Simulation summary

When Al4Cu3La2Zn (space group P-4m2) is calculated with r²SCAN, the colour CIELAB (L*) is 76, the colour CIELAB (a*) is -1, the colour CIELAB (b*) is -2 and the colour CIELAB (C*) is 3.